Calculated properties

tetragonal Sc12TiAl3 in P4/mmm, tetragonal; DFT (r2SCAN); energy above hull: 62 meV/atom; cohesive energy: 4.15 eV/atom; states at Fermi level: 0.87 per eV per atom; unenhanced Sommerfeld coefficient: 33.0 mJ/(mol K²); density: 3.13 g/cm³
cubic YbTi2Al20 in Fd-3m, cubic; DFT (r2SCAN); energy above hull: 0.0 meV/atom; cohesive energy: 3.85 eV/atom; states at Fermi level: 0.35 per eV per atom; unenhanced Sommerfeld coefficient: 18.9 mJ/(mol K²); density: 3.48 g/cm³; formation energy with spin-orbit coupling: -0.235 eV/atom
tetragonal LaMnPN in P4/nmm, tetragonal; DFT (r2SCAN); energy above hull: 20 meV/atom; cohesive energy: 5.07 eV/atom; states at Fermi level: 0.12 per eV per atom; unenhanced Sommerfeld coefficient: 1.16 mJ/(mol K²); density: 6.62 g/cm³
orthorhombic HfMn5Al7 in Imm2, orthorhombic; DFT (r2SCAN); energy above hull: 88 meV/atom; cohesive energy: 3.94 eV/atom; states at Fermi level: 0.53 per eV per atom; unenhanced Sommerfeld coefficient: 16.2 mJ/(mol K²); density: 5.59 g/cm³; formation energy with spin-orbit coupling: -0.279 eV/atom